First-principles data

Rb4Au3Se3Br in P-6m2 by r²SCAN+rVV10 => ΔH_f -0.93 eV per atom
Li4BaS3 in I-42m by r2SCAN meta-GGA => ΔH_f -1.37 eV per atom
Rh₄SrKB₄ in P4/mmm by DFT (PBEsol) => ΔH_f -0.38 eV per atom
InOH in Pmn21 by rev-vdW-DF2 => ΔH_f -0.89 eV per atom
Ir₂SrB₂ in Fddd by r2SCAN meta-GGA => ΔH_f -0.73 eV per atom
half-Heusler CdLiSb by DFT (PBEsol) => ΔH_f -0.37 eV per atom
ordered Hf₀.₇₅Ti₀.₂₅N in Pm-3m by PET-OMAD-S (machine-learned potential) => ΔH_f -1.93 eV per atom
NbNa₄S₂F₃ in R3m by HSE06+D3 => ΔH_f -2.33 eV per atom
Y2PdIn in Fm-3m by r2SCAN meta-GGA => ΔH_f -0.69 eV per atom
kagome-staircase V₂Co₃O₈ by r²SCAN+U+rVV10 => ΔH_f -1.90 eV per atom
AcTeSe in P4/nmm by r²SCAN+rVV10 => ΔH_f -1.90 eV per atom
Ca3Fe4TiO12 in Cm by r2SCAN meta-GGA => ΔH_f -2.34 eV per atom
YPb3S4 in Pm-3m by DFT-LDA => ΔH_f -0.93 eV per atom
HfZr₂C₃ in P-3m1 by PET-OMat-S (machine-learned potential) => ΔH_f -0.95 eV per atom
ZrWC in P3m1 by DFT (PBE) => ΔH_f -0.38 eV per atom
Al₃InP₂As₂ in P-4m2 by DFT (PBEsol) => ΔH_f -0.42 eV per atom
NiGdGe₃ in Cmmm by r2SCAN meta-GGA => ΔH_f -0.59 eV per atom
Al₂Ru₂Sc in I4/mmm by DFT (PBEsol) => ΔH_f -0.64 eV per atom
Ag₂SrBaRb₄ in P3m1 by r2SCAN meta-GGA => ΔH_f -0.10 eV per atom
IrSi₃ in P6₃mc by r2SCAN meta-GGA => ΔH_f 0.21 eV per atom
Sn₃CuAu₂ in Cmc2₁ by DFT (PBE) => ΔH_f -0.13 eV per atom
Sn₂In₂Cd in P-3m1 by r²SCAN+rVV10 => ΔH_f 0.09 eV per atom
Mg₂BaGe₂ in I4/mmm by r²SCAN+rVV10 => ΔH_f -0.57 eV per atom
Ca2ZnP2 in Cmc21 by r2SCAN meta-GGA => ΔH_f -1.16 eV per atom
Cr₅Ba₆SiO₁₆ in Imm2 by r²SCAN+U => ΔH_f -2.78 eV per atom
HCl₂O₂Br in P2₁ by r²SCAN+D4 => ΔH_f -0.10 eV per atom
Ni2B in I4/mcm by r2SCAN meta-GGA => ΔH_f -0.29 eV per atom; vs experiment: formation enthalpy -63.8 kJ/mol, or -0.22 eV/atom (tetragonal, 298 K)
TaReS2Se2 in P3m1 by rev-vdW-DF2 => ΔH_f -0.64 eV per atom
Ra2TiPoO6 in P4mm by r²SCANh => ΔH_f -2.59 eV per atom
As₃P in R3m by r2SCAN meta-GGA => ΔH_f 0.05 eV per atom
IrLi₂C in P6/mmm by r²SCAN+rVV10 => ΔH_f 0.17 eV per atom
PmMg9Cd6Bi11 in Pm by r2SCAN meta-GGA => ΔH_f -0.21 eV per atom